{"compound": "Cs2 Hg2 Te4 U1", "space_group": "No. 10", "method": "r²SCAN+rVV10", "cell volume (Z = 1) [Å³]": 348.9}
{"compound": "Bi1 Cu6 Sb1 Se8", "space_group": "No. 38", "method": "DFT (r2SCAN)", "unit-cell volume [Å³]": 740.8, "number of formula units Z": 2}
{"compound": "N2 Sr1 Ti1", "space_group": "No. 129", "method": "DFT (r2SCAN)", "volume of the conventional unit cell (Z = 2) [Å³]": 115.9}
{"compound": "B1 C1 Cr4", "space_group": "No. 97", "method": "r²SCAN-L", "volume of the conventional unit cell [Å³]": 108.4, "number of formula units Z": 2}
{"compound": "Al5 Pd1 Y1", "space_group": "No. 123", "method": "DFT-PBEsol", "unit cell volume [Å³]": 125.8, "number of atoms in the cell": 7, "volume per atom [Å³]": 17.98}
{"compound": "YSi", "space_group": "P21/m", "method": "DFT (r2SCAN)", "conventional cell volume [Å³]": 86.91, "number of atoms in the cell": 4, "volume per atom [Å³]": 21.73}
{"compound": "Al6 Ga2 N1 P7", "space_group": "No. 8", "method": "PET-MAD-S 1.6+D3(BJ) (machine-learned potential)", "unit cell volume (Z = 2) [Å³]": 600.3}
{"compound": "Bi1 O3 Sc1", "space_group": "No. 161", "method": "CHGNet 0.3.0 (machine-learned potential)", "cell volume (hexagonal axes) [Å³]": 421.3, "number of formula units Z": 6}
{"compound": "MgCd2Nd", "space_group": "Fm-3m", "method": "PBEsol+U", "cell volume (Z = 4) [Å³]": 397.6, "volume per atom [Å³]": 24.85}
{"compound": "Ag1 Al2 Ga1", "space_group": "No. 166", "method": "DFT (r2SCAN)", "cell volume V (hexagonal axes) [Å³]": 198.7, "number of formula units Z": 3}
{"compound": "Ag2 Al2 S1 Te3", "space_group": "No. 1", "method": "DFT (r2SCAN)", "cell volume (8 atoms) [Å³]": 224.2, "volume per atom [Å³]": 28.03}
{"compound": "Al2 As2 Fe2 O9", "space_group": "No. 55", "method": "r²SCAN+U", "cell volume V (30 atoms) [Å³]": 351.9, "volume per atom [Å³]": 11.73}
{"compound": "rock-salt CaTe", "space_group": "Fm-3m", "method": "DFT-PBEsol", "cell volume (8 atoms) [Å³]": 249.8}
{"compound": "CaGeO3 wollastonite", "space_group": "No. 2", "method": "r²SCAN+rVV10", "conventional cell volume [Å³]": 429.0, "number of atoms in the cell": 30}
{"compound": "Ga1 Mn4 N2 Zn1", "space_group": "No. 187", "method": "PET-OMat-S (machine-learned potential)", "volume of the unit cell [Å³]": 88.25, "number of formula units Z": 1}
{"compound": "Be2 Ca1 F8 Na2", "space_group": "No. 15", "method": "r²SCAN0", "volume of the unit cell [Å³]": 606.3, "number of formula units Z": 4, "volume per atom [Å³]": 11.66}
{"compound": "Fe1 Li2 O3", "space_group": "No. 12", "method": "r²SCAN+U", "cell volume V [Å³]": 203.8, "number of formula units Z": 4}
{"compound": "wurtzite ZnSe", "space_group": "No. 186", "method": "DFT-PBE", "unit cell volume (4 atoms) [Å³]": 94.26, "volume per atom [Å³]": 23.56}
{"compound": "Al2 As3 Ga1 In2 P2", "space_group": "No. 6", "method": "DFT-PBEsol", "cell volume V [Å³]": 476.0, "number of atoms in the cell": 20, "volume per atom [Å³]": 23.80}
{"compound": "AuAg3", "space_group": "R-3m", "method": "DFT-PBE", "unit cell volume (hexagonal axes) [Å³]": 212.8, "number of formula units Z": 3}
{"compound": "Cd3 S4 Zn1", "space_group": "No. 215", "method": "vdW-DF3-opt1", "unit cell volume [Å³]": 188.0, "number of formula units Z": 1, "volume per atom [Å³]": 23.50}
{"compound": "Bi4 Se3 Te1", "space_group": "No. 166", "method": "PET-MAD-S 1.6 (machine-learned potential)", "unit-cell volume (hexagonal axes) [Å³]": 705.9, "number of formula units Z": 3, "volume per atom [Å³]": 29.41}
{"compound": "sudburyite (PdSb)", "method": "DFT (r2SCAN)", "volume of the unit cell (4 atoms) [Å³]": 82.52}
{"compound": "Cr1 F5 Mn1", "space_group": "No. 15", "method": "hybrid DFT (HSE06)", "conventional cell volume [Å³]": 366.6, "number of formula units Z": 4}
{"compound": "Al1 B4 Sc1", "space_group": "No. 65", "method": "DFT (r2SCAN)", "unit-cell volume [Å³]": 224.2, "number of formula units Z": 4}
{"compound": "In1 Pd1", "space_group": "No. 166", "method": "hybrid DFT (HSE06)", "volume of the conventional unit cell (hexagonal axes, Z = 3) [Å³]": 105.1}
{"compound": "Al5 Co1 Gd1", "space_group": "No. 123", "method": "PET-OMat-S (machine-learned potential)", "conventional cell volume [Å³]": 122.2, "number of formula units Z": 1, "volume per atom [Å³]": 17.45}
{"compound": "Ga1 Ni1 Ru1 Si1", "space_group": "No. 47", "method": "PET-OMat-S (machine-learned potential)", "volume of the unit cell [Å³]": 50.67, "number of formula units Z": 1}
{"compound": "Mg1 Pb2 Se3", "space_group": "No. 44", "method": "rev-vdW-DF2", "conventional cell volume (Z = 2) [Å³]": 320.8, "volume per atom [Å³]": 26.73}
{"compound": "Co2UN2", "space_group": "P4mm", "method": "DFT (r2SCAN)", "unit cell volume (20 atoms) [Å³]": 238.6}
{"compound": "As2 Hf1 Pb2 Zr3", "space_group": "No. 156", "method": "PET-OMat-S (machine-learned potential)", "volume of the conventional unit cell [Å³]": 183.6, "number of atoms in the cell": 8, "volume per atom [Å³]": 22.95}
{"compound": "B2 Ca1 Ge1 O6", "space_group": "No. 148", "method": "DFT (r2SCAN)", "cell volume (hexagonal axes) [Å³]": 300.0, "number of formula units Z": 3, "volume per atom [Å³]": 10.00}